DFT results

Task: estimate the DD-RSH-CAM result for interstitial O in calcite-type InBO3 in R-3c.
Answer: (0/+1) donor level above the valence band 1.95 eV, donor ionization energy (0/+1) 4.45 eV, acceptor ionization energy (−1/0) 4.19 eV, (−1/0) acceptor level below the conduction band 2.20 eV, (−2/−1) double acceptor level above the valence band 4.27 eV and (−2/−1) double acceptor level below the conduction band 2.12 eV

Q: What does r²SCAN with HSE06 band edges give for the point defect N_i in Al1 In1 N2 in I-42d (remark: further charges may be stable)?
A: The (+2/+3) triple donor level below the conduction band is 2.42 eV, the (+1/+2) double donor level above the valence band is 0.75 eV, the (+1/+2) double donor level below the conduction band is 1.78 eV, the (0/+1) donor level above the valence band is 2.04 eV and the donor ionization energy (0/+1) is 0.50 eV.

Task: estimate the r2SCAN meta-GGA result for YSi3 in I4/mmm.
Answer: net magnetic moment μ 0.00 μB/atom

Q: What does r2SCAN meta-GGA give for Ge3 In3 Y2 in Pmmm?
A: The imaginary part of the interband dielectric function at 0.5 eV is 93, the imaginary part of the interband dielectric function at 0.75 eV is 57, the imaginary part of the interband dielectric function at 1 eV is 40, the imaginary part of the interband dielectric function at 1.25 eV is 35, the imaginary part of the interband dielectric function at 1.5 eV is 29 and the imaginary part of the interband dielectric function at 2 eV is 23.

Q: What does r2SCAN meta-GGA give for Be1 Hg1 Mg2 Te4 in P3m1?
A: The onset of the high-absorption region (α ≥ 10/μm) is 2.528 eV, the spectral reflectance at 589 nm is 24.11 %, the optical constant n at 589 nm is 2.911, the optical extinction coefficient at a wavelength of 589 nm is 0.217, the optical constant n at 193 nm is 1.694 and the optical extinction coefficient at a wavelength of 193 nm is 2.360.

Q: What does r2SCAN meta-GGA give for GaSc2AlN4 in Pmmm?
A: The reciprocal of the direction-averaged inverse hole effective mass is 0.329 m_0.

Q: What does r²SCAN+rVV10 shifted to the HSE06 gap give for As1 Ba1 Cs1 Se4 in P21/m?
A: The refractive index at 50° from [001] at a wavelength of 589 nm is 2.37, the n (λ = 589 nm, E at 30° to a) is 2.49 and the refractive index at 589 nm for light polarized along b is 2.75.

Q: What does r2SCAN meta-GGA give for In3 La1 Y12 in P4/mmm?
A: The per-atom electron population of the occupied In(5s) states is 1.2, the band center ε_5s − EF of occupied In states is -5.64 eV, the per-atom electron population of the occupied In(5p) states is 2.6 and the band center ε_5p − EF of occupied In states is -1.66 eV.